Calculated properties

Within r2SCAN with HSE06 band edges, oxygen-site nitrogen (N$_{O}$) in Bi$_{2}$O$_{5}$Sr$_{2}$ (P2$_{1}$/m) (site 2e at 0.52 0.25 0.75) is found to have a no-phonon line energy for electron trapping by the defect in charge state 0 of 1.87 eV, a Franck–Condon shift for electron capture at charge 0 of 0.65 eV, an average vibrational quantum for electron capture by a centre of charge 0 of 38 meV, a lower bound to the Huang-Rhys S factor for electron capture at a centre in charge state 0 of 17.0, a classical barrier for electron capture by multiphonon emission at a center of charge 0 of 0.57 eV and a PL peak position for radiative electron capture by the 0 charge state of 1.22 eV.
Within r²SCAN, Ag$_{2}$O$_{7}$V$_{2}$ (C2/m) is found to have an electron m* at 2° relative to the a–b plane normal of 1.0 m0, an effective electron mass at 2° to the a direction of 13 m0 and an effective mass of electrons along the crystallographic b axis of 14 m0.
Within r²SCAN, O$_{4}$PtRh (P2/m) is found to have a Drude plasma frequency of 1.85 eV, a root-mean-square Fermi velocity of 1.95 ×10⁵ m/s, a figure of merit ρ$_{0λ}$ of 31.1 ×10⁻¹⁶ Ω m², a minimum plasma frequency of 1.67 eV, a maximum plasma frequency of 1.99 eV and a figure of merit ρλ along the optimal transport axis of 28.6 ×10⁻¹⁶ Ω m².
BaO$_{3}$Zn$_{2}$ (Immm) was studied in r²SCAN, where its formation energy equals -2.06 eV/atom.
An iodine vacancy (V$_{I}$) in vacancy-ordered double perovskite Cs$_{2}$I$_{6}$Te was studied in r2SCAN+rVV10 with HSE06 band edges, where its number of unpaired electrons in the +1 charge state equals 0.00, its number of unpaired electrons in the 0 charge state equals 1 and its number of unpaired electrons in the -1 charge state equals 0.00.
ZnCdSe2 (Cm) was studied in PET-MAD-S 1.6 (machine-learned potential), where its highest phonon frequency at q = 0 for the cell used in the calculation equals 205.5 1/cm.
Within r²SCAN, CoPd2Cu (R-3m) is found to have a magnetization M of 0.62 μB per atom.
CdIn$_{3}$Mg$_{2}$Sc$_{6}$ (C2/m) (-1.2% biaxial strain in the (100) plane) was studied in r²SCAN (remark: without LO-TO splitting), where its top zone-centre optical mode equals 287 1/cm.
Within r2SCAN+rVV10, La$_{5}$Se$_{6}$ (C2/m) is found to have a lightness in the CIE L*a*b* color space of 46, a color coordinate a* of -6, a yellowness (b*) of 3 and a CIELAB chroma C* of 7.
The (101) surface of CuAl2-type Ta2Ni (I4/mcm) (ending in Ta over Ni) was studied in r²SCAN, where its isotropic part of the surface stress tensor (positive for tension) equals 2.9 N/m.
Si on As's site in Sr3SnAs4 (Pnma) (site 8d at 0.13 0.53 0.96) was studied in r2SCAN+rVV10 with HSE06 band edges, where its no-phonon line energy for electron trapping by the defect in charge state 0 equals 0.84 eV, its Franck–Condon shift for electron capture at charge 0 equals 0.22 eV, its average vibrational quantum for electron capture by a centre of charge 0 equals 22 meV, its lower bound to the Huang-Rhys S factor for electron capture at a centre in charge state 0 equals 10.1, its classical barrier for electron capture by multiphonon emission at a center of charge 0 equals 0.44 eV and its PL peak position for radiative electron capture by the 0 charge state equals 0.62 eV.
Within r²SCAN, F$_{6}$LiNa$_{2}$Ru (P2$_{1}$/c) is found to have a hole effective mass along the b axis of 16 m0.
Within HSE06, Br$_{6}$SmSnTl (P312) (remark: 4f levels left out) is found to have a computed E$_{gap}$ of 3.90 eV.
Mg$_{2}$RuSc (Immm) was studied in r²SCAN, where its D(E$_{F}$) equals 0.38 per eV per atom.
CrS$_{4}$SnTl (Pm) was studied in r2SCAN+rVV10 shifted to the HSE06 gap, where its computed absorption onset energy minus bandgap equals 1.04 eV, its absorption threshold for vertical transitions at α = 10 μm⁻¹ equals 2.60 eV, its optical absorption coefficient for vertical transitions at a wavelength of 589 nm equals 0.018 per μm and its maximum theoretical PV efficiency for a 0.5-micrometer-thick absorber (direct absorption only) equals 8.0 %.
InPt$_{2}$Sn (Pmmn) was studied in r²SCAN, where its 5d orbital population per Pt atom (occupied states) equals 9.0, its DOS-weighted average of E − E$_{F}$ over occupied Pt 5d states equals -3.56 eV, its 5s orbital population per In atom (occupied states) equals 1.2, its DOS-weighted average of E − E$_{F}$ over occupied In 5s states equals -5.69 eV, its 5p orbital population per In atom (occupied states) equals 1.9 and its DOS-weighted average of E − E$_{F}$ over occupied In 5p states equals -3.62 eV.